Computed values

compound & space group & case & method & remark & result & measured \\
\hline
Co2UN2 & I41/amd & - & DFT (r2SCAN) & - & volume 12.3 Å³ per atom & - \\
HfPtZn2 & F-43m & - & DFT (r2SCAN) & - & states at Fermi level with spin-orbit coupling 0.39 per eV per atom; cohesive energy with spin-orbit coupling 4.14 eV/atom & - \\
trigonal AcGaAlH & P3m1, trigonal & - & r²SCAN + spin-orbit coupling & - & r2SCAN gap with the coupling 0.11 eV & - \\
Ca5N2S2 & C2/m & - & DFT (r2SCAN) & - & mean on site force constant (Ca) 107 N/m; mean on site force constant (N) 115 N/m; mean on site force constant (S) 93 N/m & - \\
rhombohedral SrCAs2 & R-3m, rhombohedral & - & PET-OMAD-S (machine-learned potential) & - & lowest optical phonon at the zone centre (negative if imaginary) 68.52 cm⁻¹ & - \\
Ti2AuSn & I4/mmm & - & DFT (r2SCAN) & - & interband ε2 (3 eV) 13; interband ε2 (5 eV) 14 & - \\
Na2NiVS4 & P-1 & - & r²SCAN shifted to the HSE06 gap & - & calculated onset above band gap 0.45 eV; onset of direct absorption at 10 per μm 2.83 eV; direct absorption at 589 nm 0.58 per μm; efficiency of an ideal solar cell 0.5 μm thick by direct absorption 16.3 % & - \\
tetragonal La2Ni4GaSi3 & P-4m2, tetragonal & neutral antisite Ga on the Ni sublattice (site 2 of 3), 30 atoms per supercell, pure elements as reference & DFT (LDA) & doubtful: it includes the strain energy of another functional's geometry & formation energy 0.06 eV & - \\
orthorhombic Ba2Au3Ge5 & Ibam, orthorhombic & - & DFT (r2SCAN) & - & electrons per atom (filled shells, Ba 5p) 6.0; band centre from the Fermi level (filled shells, Ba 5p) -13.65 eV; electrons per atom (filled shells, Au 5d) 9.6; band centre from the Fermi level (filled shells, Au 5d) -5.01 eV; electrons per atom (filled shells, Ge 4s) 1.6; band centre from the Fermi level (filled shells, Ge 4s) -8.36 eV & - \\
rhombohedral KCa2InCl6 & R3, rhombohedral & lattice fixed to that of KCa2InBr6 & DFT (r2SCAN) & - & mean distance to the nearest neighbour 2.872 Å; mean distance from the Cl site to its first shell of neighbours 3.000 Å & - \\
tetragonal RuPt8 & I4/mmm, tetragonal & - & DFT (r2SCAN) & - & interband ε2 (3 eV) 13; interband ε2 (5 eV) 4.9 & - \\
orthorhombic Bi2GeO5 & Cmc21, orthorhombic & Bi vacancy, growth conditions most conducive to defect formation & r²SCAN with HSE06 band edges & further charges may be stable & formation energy with Fermi level in mid gap 2.89 eV & - \\
In4GaAsSb4 & R3m & - & DFT-PBEsol & metallic, and in good metals electrons carry most of the heat; the lattice part leaves out scattering by electrons, so may be too high & lowest optical phonon at the zone centre (negative if imaginary) 25.67 cm⁻¹; mean lattice thermal conductivity at 300 K 8.497 W/(m K); lattice thermal conductivity across the c axis at 300 K 8.989 W/(m K); mean lattice thermal conductivity at 300 K with a single isotope of each element 8.540 W/(m K) & - \\
trigonal BaCaMgCd6P6 & P312, trigonal & - & DFT (r2SCAN) & - & ratio of r2SCAN's gap to the mean electron mass 3.5 eV/mₑ & - \\
Ag3Ni/amorphous HfO2 interface & - & - & DFT (r2SCAN) & a learned potential made the glass & work function of the parted electrode 4.277 eV; unrelaxed work of separation 0.785 J/m² & - \\
tetragonal MgCdSn2P4 & I-4, tetragonal & - & derived from AMSET without the carriers' screening of phonons (r²SCAN's bands fitted to HSE06's, with spin-orbit coupling), and from the phonons' Boltzmann equation (r²SCAN+rVV10) & - & peak figure of merit with holes at 600 K for the lattice scaled from 300 K 0.264 & - \\
anatase HfO2 & I41/amd, tetragonal & - & DFT (r2SCAN) & - & formation energy -3.90 eV per atom & HfO2 (monoclinic, P21/c): formation enthalpy -1144.7 kJ/mol (298 K) \\
Y2NiRu & P4/mmm & (100) surface, ending in 2 Y over NiRu and, on the other side, ending in NiRu over 2 Y & DFT (r2SCAN) & - & mean surface energy 2.05 J/m²; mean tensile surface stress averaged over directions 0.1 N/m & - \\
cubic TaRuSb & F-43m, cubic & - & hybrid DFT (HSE06) & - & calculated least direct gap 2.60 eV; density 11.66 g/cm³; energy above competing phases -142 meV/atom & - \\
monoclinic CdGePAs & Cc, monoclinic & - & N12 & doubtful: the gap is so narrow that the bands may be inverted & mean electron effective mass 0.03 electron masses & - \\
monoclinic K2NaBP2 & C2/m, monoclinic & at T = 300 K & r²SCAN+rVV10 & - & median speed (heat carriers) 2.1 km/s & - \\
C8H7BrN4 & Pca21 & - & r²SCAN+rVV10 & - & energy above hull 332 meV/atom; cohesive energy 4.87 eV/atom; density 1.86 g/cm³ & - \\
hexagonal Rb4P2O7 & P63/mmc, hexagonal & - & DFT (r2SCAN) & - & energy above hull 0.0 meV/atom; cohesive energy 4.69 eV/atom; density 3.42 g/cm³ & - \\
SrPaNb2O8 & I-4 & - & DFT (r2SCAN) & - & calculated band gap 0.64 eV & - \\
Ca4SiP4 & P-43n & - & DFT (r2SCAN) & - & bulk over shear modulus 1.58; longitudinal sound speed 6.74 km/s; transverse sound speed 3.95 km/s; mean sound speed 4.38 km/s; Debye temperature 457 K; minimum lattice thermal conductivity 1.0 W/(m K) & - \\
La2SiN2S2 & P-1 & - & r²SCAN+rVV10 & - & density 5.08 g/cm³; energy above competing phases 165 meV/atom; cohesive energy 6.04 eV/atom & - \\
NaZnP & P4/nmm & - & HSE06 + spin-orbit coupling & - & undoped conductivity over relaxation time (a, 900 K) 0.00032 ×10¹⁸ per Ω m s; undoped conductivity over relaxation time (c, 900 K) 2.3e-05 ×10¹⁸ per Ω m s & - \\
Sc2InAlN4 & Pm & - & SevenNet-l3i5 (machine-learned potential) & - & lowest optical phonon at the zone centre (negative if imaginary) 109.8 cm⁻¹ & - \\
Rb3Cr2Cl7 & I4/mmm & - & hybrid DFT (HSE06) & - & sizes of the largest moments within atomic spheres (Cr) 3.56 μB & - \\
orthorhombic Ca2Ni2Au & Immm, orthorhombic & - & DFT (r2SCAN) & metallic, and in good metals electrons carry most of the heat & electronic thermal conductivity by Wiedemann Franz at 300 K 53 W/(m K); bulk over shear modulus 2.49; longitudinal sound speed 4.18 km/s; transverse sound speed 2.14 km/s; mean sound speed 2.40 km/s; Debye temperature 266 K; minimum lattice thermal conductivity 0.66 W/(m K) & - \\
rhombohedral VSiC2 & R3m, rhombohedral & lattice fixed to that of MoSiC2 & DFT (LDA) & - & density of states within about 0.2 eV of the Fermi level 0.612 states/eV per atom; mean Fermi velocity 2.202 10⁵ m/s & - \\
tetragonal CsMgAs & P4/nmm, tetragonal & - & r²SCAN+rVV10 & - & calculated band gap 1.46 eV & - \\